| compound | space group | case | theory | cubic force at classical thermal amplitudes (% of harmonic) |
|---|---|---|---|---|
| Ba2PbB6O12 | #167 | absolute temperature 300 K | r2SCAN meta-GGA | 13 |